Simulation summary

- MnRuZn2 [P4/mmm]: r2SCAN net moment 1.13 μB/atom
- tetragonal CeCuOTe [P4/nmm]: PBEsol net moment 0.25 μB/atom
- LaMg4Zn2 [P42/mnm]: r2SCAN net moment 0.00 μB/atom
- Eu3SiO6 [Cmc21]: r2SCAN net moment 1.90 μB/atom
- orthorhombic C3H9Cl3MnN2O2 [Pca21]: r²SCAN+U+rVV10 net moment 0.00 μB/atom
- monoclinic Sb2OF8 [P2/c]: r²SCAN+rVV10 net moment 0.00 μB/atom
- Ce3Pu2O9 [I-4m2]: r²SCAN+U net moment 0.71 μB/atom
- orthorhombic CaLaCu3 [Cmcm]: r2SCAN net moment 0.00 μB/atom
- VInO3 [P63/mmc]: v2-sregTM net moment 0.40 μB/atom
- tetragonal ordered Zr0.25Ti0.75Fe [P4/mmm]: r2SCAN net moment 0.32 μB/atom
- hexagonal LaZrTa3O11 [P6322]: r2SCAN net moment 0.00 μB/atom
- cubic SmIr3B [Pm-3m]: PBEsol+U+SOC net moment 0.98 μB/atom
- rhombohedral PdNiF6 [R-3]: mBEEF net moment 0.25 μB/atom; vs measured: saturation moment per atom 0.177 μB (LiSbF6 type, 4.2 K, magnetization vs 1/H)
- tetragonal HfAu2 [I4/mmm]: SCAN net moment 0.00 μB/atom
- tetragonal Ba3Cu [P4/mmm]: r2SCAN net moment 0.02 μB/atom
- tetragonal Pb4Fe3O8Cl [P4/mmm], at a pressure of 3 GPa: AM05 net moment 0.75 μB/atom
- CaAlTiN3 [Cmcm]: HSE06 net moment 0.00 μB/atom
- rhombohedral YMoF6 [R-3]: r²SCAN+U net moment 0.00 μB/atom
- LaTe2 [P4/nmm]: r²SCAN+rVV10 net moment 0.00 μB/atom
- Na3MoF7 [Cm]: r²SCAN+U net moment 0.18 μB/atom
- orthorhombic ScZr2Ti [Pmmn]: r2SCAN net moment 0.00 μB/atom
- monoclinic NiAlTaO4(O2) [P21]: r²SCAN+U net moment 0.00 μB/atom
- tetragonal potassium copper trifluoride [I4/mcm]: r2SCAN net moment 0.00 μB/atom
- monoclinic Tl2AgCrCl6 [C2/m]: r²SCAN+U+rVV10 net moment 0.00 μB/atom